Computed values

1. Zn2TeS in Cm: r2SCAN with spin–orbit coupling intrinsic carrier concentration n_i at T = 900 K 2e+15 cm⁻³
2. Si₂BAs in I4̄2d: HSE06 with spin–orbit coupling intrinsic carrier concentration n_i at room temperature 1.2e+14 cm⁻³, intrinsic carrier concentration n_i at T = 600 K 1.4e+17 cm⁻³, intrinsic carrier concentration n_i at T = 900 K 2e+18 cm⁻³
3. Cd2As3I in C2/c: HSE06 with spin–orbit coupling intrinsic carrier concentration n_i at T = 900 K 1.1e+16 cm⁻³
4. KCdSb in P4/nmm: r2SCAN with spin–orbit coupling (remark: The undoped crystal's own electrons and holes change the coefficient by 10 μV/K or more up to 10²⁰ per cm³ at 300 K, up to 10²⁰ at 600 K and up to 10²⁰ at 900 K, and the second set's often at heavier doping and lower temperature too. Those values, of which some even have their sign reversed, hang on the gap, and on giving electrons and holes the same relaxation time. r2SCAN usually makes a gap too narrow. HSE06 gives these bands a gap of 0.14 eV) intrinsic carrier concentration n_i at room temperature 2.3e+19 cm⁻³, intrinsic carrier concentration n_i at T = 600 K 4.8e+19 cm⁻³, intrinsic carrier concentration n_i at T = 900 K 7.5e+19 cm⁻³
5. CaIr₂P₂ in P3₂21: r2SCAN with spin–orbit coupling (remark: The undoped crystal's own electrons and holes change the coefficient by 10 μV/K or more up to 10¹⁸ per cm³ at 300 K, up to 10²⁰ at 600 K and up to 10²⁰ at 900 K, and the second set's often at heavier doping and lower temperature too. Those values, of which some even have their sign reversed, hang on the gap, and on giving electrons and holes the same relaxation time. r2SCAN usually makes a gap too narrow. HSE06 gives these bands a gap of 0.57 eV) intrinsic carrier concentration n_i at room temperature 1e+17 cm⁻³, intrinsic carrier concentration n_i at T = 600 K 1.1e+19 cm⁻³, intrinsic carrier concentration n_i at T = 900 K 6.9e+19 cm⁻³
6. CaZnSn in P6₃/mmc: r2SCAN with spin–orbit coupling (remark: The undoped crystal's own electrons and holes change the coefficient by 10 μV/K or more up to 10²⁰ per cm³ at 300 K, up to 10²⁰ at 600 K and up to 10²⁰ at 900 K, and the second set's often at heavier doping and lower temperature too. Those values, of which some even have their sign reversed, hang on the overlap, and on giving electrons and holes the same relaxation time. r2SCAN can close a real gap. HSE06 gives these bands no gap) intrinsic carrier concentration n_i at room temperature 1.8e+20 cm⁻³, intrinsic carrier concentration n_i at T = 600 K 2.2e+20 cm⁻³, intrinsic carrier concentration n_i at T = 900 K 2.8e+20 cm⁻³
7. BaAgBiTe₃ in P2₁/m: r2SCAN with spin–orbit coupling (remark: The undoped crystal's own electrons and holes change the coefficient by 10 μV/K or more up to 10¹⁸ per cm³ at 300 K, up to 10¹⁹ at 600 K and up to 10²⁰ at 900 K, and the second set's often at heavier doping and lower temperature too. Those values, of which some even have their sign reversed, hang on the gap, and on giving electrons and holes the same relaxation time. r2SCAN usually makes a gap too narrow. HSE06 gives these bands a gap of 0.54 eV) intrinsic carrier concentration n_i at room temperature 1.1e+17 cm⁻³, intrinsic carrier concentration n_i at T = 600 K 5e+18 cm⁻³, intrinsic carrier concentration n_i at T = 900 K 2.2e+19 cm⁻³
8. InSbTe₂ in R3m: HSE06 with spin–orbit coupling intrinsic carrier concentration n_i at room temperature 2.4e+19 cm⁻³, intrinsic carrier concentration n_i at T = 600 K 4.1e+19 cm⁻³, intrinsic carrier concentration n_i at T = 900 K 7.1e+19 cm⁻³
9. HgCd₂S₃ in Cc: r2SCAN with spin–orbit coupling (remark: The undoped crystal's own electrons and holes change the coefficient by 10 μV/K or more up to 10¹⁸ per cm³ at 900 K, and the second set's often at heavier doping and lower temperature too. Those values hang on the gap, and on giving electrons and holes the same relaxation time. r2SCAN usually makes a gap too narrow. HSE06 gives these bands a gap of 1.51 eV) intrinsic carrier concentration n_i at T = 600 K 3e+15 cm⁻³, intrinsic carrier concentration n_i at T = 900 K 1.2e+17 cm⁻³